CaGa2Al2 (I4/mmm, tetragonal) / r²SCAN / heat capacity Cv at 50 K 30.5 J/(mol K) / heat capacity Cv at 100 K 73.0 J/(mol K) / heat capacity Cv at 200 K 106.5 J/(mol K) / heat capacity Cv at 298 K 116.0 J/(mol K) / heat capacity Cv at 600 K 122.5 J/(mol K) / heat capacity Cv at 1000 K 124.0 J/(mol K)
Cu3NiF6 (P-1) / r²SCAN+U / heat capacity Cv at 50 K 61 J/(mol K) / heat capacity Cv at 100 K 122 J/(mol K) / heat capacity Cv at 200 K 190 J/(mol K) / heat capacity Cv at 298 K 218 J/(mol K) / heat capacity Cv at 600 K 241 J/(mol K) / heat capacity Cv at 1000 K 246 J/(mol K)
TiPt2Al4 (R-3m, rhombohedral), under biaxial strain of +1.5% in the (11-20) plane, other dimensions fixed / PBEsol+DMFT / γ 21.917 mJ/(mol K²)
Sr2CdO3 (P-3m1, trigonal) / GGA-PBEsol / wavenumber of the lowest-lying optical phonon at the Brillouin zone centre (negative if imaginary) 82.96 cm⁻¹ / orientation-averaged linear thermal expansion coefficient αL(300 K) 13.45 10⁻⁶/K / linear thermal expansion coefficient perpendicular to the c axis at room temperature 12.57 10⁻⁶/K / linear thermal expansivity along c at room temperature 15.20 10⁻⁶/K / macroscopic Grüneisen parameter at room temperature 1.791 / isobaric heat capacity Cp at room temperature 136.74 J/(mol K)